1. Cc Ga2Se3(010) on P-4m2 AlInP2(100) [zincblende (110)]: r2SCAN+rVV10 ideal work of separation 1.40 J m⁻², shortest nearest-neighbour distance across the interface 2.32 angstrom, interface dipole (ID) -0.520 eV
2. wolframite-type MnMoO4 in P2/c, temperature: 300: Boltzmann equation in the hybrid HSE06 mean ratio of phonon linewidth to phonon frequency at 300 K from the Boltzmann equation with HSE06 force constants 3.41 %, κ_C/(κ_P + κ_C) at 300 K (phonon BTE, HSE06) 13.19 %
3. Bi2CoRuO8 in Cmmm: r2SCAN+U bulk-to-shear modulus ratio 2.08, longitudinal sound velocity v_L 5.72 km s⁻¹, transverse sound velocity 3.09 km s⁻¹, average sound speed v_avg 3.45 km s⁻¹, characteristic Debye temperature Θ 445 K, minimum lattice thermal conductivity 1.2 W/m·K
4. F2 O6 P2 Te1 in P-3: PBEsol+D3(BJ) theoretical energy band gap 3.74 eV
5. Au1 Ca3 Sn3 (110) in Imm2: r2SCAN meta-GGA surface energy per unit area 0.60 J m⁻²
6. As2 Mg1 Ru2 in I4/mmm: r2SCAN meta-GGA spectral position of the reflectivity minimum 700 nm, reflectance at the dip 38 %
7. P2 Se6 Ta1 in R3: r2SCAN+rVV10 DOS(E_F) (with SOC) 0.38 per eV per atom
8. Si1 Sr1 Zn1 in P6_3/mmc: HISS lowest q = 0 optical phonon frequency ν_opt (minus sign if imaginary) 91.44 1/cm
9. Au6 Mn3 Pd2 in C2/m: r2SCAN meta-GGA 3d-projected local density of states at the Fermi level per eV per manganese atom 0.19, 4d-projected local density of states at the Fermi level per eV per palladium atom 0.20, 5d-projected local density of states at the Fermi level per eV per gold atom 0.054
10. film of HfRu on GaN(000-1): r2SCAN meta-GGA interfacial energy per unit area (γ_int) 1.85 J m⁻²
11. Cu1 Pd2 Pt3 in C2/c: r2SCAN meta-GGA mean imaginary part of the interband dielectric function from 800 to 2500 nm 76
12. Na1 Pu1 Te2 in R-3m: r2SCAN+rVV10 total magnetic moment per atom 1.25 μB per atom
13. Pm-3m NiAl(110) on Cmc21 Si2N2O(110): r2SCAN+rVV10 with HSE06 band edges (remark: this method failed a lab check: a barrier's change between two metals on one substrate) barrier height Φ_Bn 4.06 eV, barrier height Φ_Bp 2.59 eV
14. BaAg2PuCl8 in P-1: r2SCAN+rVV10 hull distance 65 meV per atom, crystal binding energy relative to isolated atoms 3.71 eV/atom, theoretical density 4.42 g/cm³, spin-orbit-corrected formation energy per atom -1.822 eV/atom
15. MgNb4S8 in P63/mmc: r2SCAN meta-GGA niobium 4d occupation number per atom 4.1, sulfur 3p occupation number per atom 4.5, normalized first moment of the occupied S 3p projected density of states about E_F -3.43 eV
16. caesium manganese bromide (10-10) in P6_3/mmc, d_slab = 13.1 Å: r2SCAN+rVV10 (remark: not the ground state) surface electron affinity (EA) 2.67 eV
17. Bi28 K4 Sn11 Sr28 in P-4: r2SCAN+rVV10 shear elastic modulus 12 GPa, E 32 GPa
18. Ba1 N2 Zr1 in P4/nmm, vanadium at the Zr position, growth conditions giving the lowest defect formation energy: r2SCAN with HSE06 band edges (remark: further charges may be stable) charge-state -1 formation energy (E_F at the VB maximum) 4.00 eV
19. Ba1 Ga2 Se6 Si1 (01-2) in P1: r2SCAN meta-GGA surface energy per unit area 0.46 J m⁻²
20. Au3 Cl8 Rb3 in C2/c: r2SCAN+rVV10 minimum Au–Cl interatomic distance 2.30 angstrom, minimum Rb–Cl interatomic distance 3.23 angstrom
21. TaCo3S4 in P-43m, on the lattice of VCo3S4: PBEsol+DMFT theoretical energy band gap 0.00 eV
22. Zr6C2N in P42/mnm: r2SCAN meta-GGA r2SCAN Fermi-surface spread of the superconducting gap Δ_k, including any spin-orbit correction 93 %, clean-limit London penetration depth (r2SCAN, with any spin-orbit correction) 66 nm, coherence length ξ of the defect-free superconductor from r2SCAN, with any correction for spin-orbit interaction 338 nm, λ_ep⟨(ħω)²⟩ in r²SCAN, including any correction for spin–orbit coupling 481 meV², ω_log (r2SCAN, with any SOC correction) 24.6 meV
23. LaMo6Se4S4 in P1: r2SCAN meta-GGA shear elastic modulus 38 GPa, E 98 GPa
24. Pb3 Se1 Te3 Zn1 in Cm, using the Cd3ZnSeTe3 cell parameters: DFT (PBEsol) lowest q = 0 optical phonon frequency ν_opt (minus sign if imaginary) 25.09 1/cm
25. potassium orthostannate in P-1, point defect O_i: r2SCAN with HSE06 band edges zero-phonon transition energy for hole capture by the q = -1 defect 2.29 eV, Franck-Condon shift d_FC for capture of a hole by a center of charge -1 1.82 eV
26. Cs2KAs in P63/mmc: r2SCAN+rVV10 shifted to the HSE06 gap index of refraction at 589 nm for light polarized perpendicular to the c-axis 1.24, refractive index at 589 nm for light polarized along c 2.31
27. Na2SrPuF8 in I-4m2: r2SCAN meta-GGA V/N 14.3 Å3/atom
28. Sr3Pd20P6 in Fm-3m: r2SCAN meta-GGA CIE L* 75, a* value 2, b* coordinate in CIELAB colour space 7, chroma C* 7
29. Cs1 Eu1 Hg1 Te3 in Cmcm: r2SCAN+rVV10 formation enthalpy -1.09 eV/atom
30. Al1 Co4 Mn3 in Cmmm, +1.5% (001) biaxial strain: DFT (PBEsol) total magnetic moment per atom 1.51 μB per atom
31. Co6 Nb1 V1 in P-6m2: r2SCAN meta-GGA density of electronic states g(E) within roughly 0.2 eV on either side of the Fermi level 0.786 states/eV per atom
32. Al1 As1 V6 in Pm-3: r2SCAN meta-GGA EFG V_zz (V) -3.06 ×10²¹ V/m², η of the EFG at V 0.03, magnitude of e²qQ/h at the V site 3.84 MHz, frequency of the uppermost V NQR line 0.824 MHz, EFG V_zz (Al) 0.00 ×10²¹ V/m², EFG V_zz (As) 0.00 ×10²¹ V/m²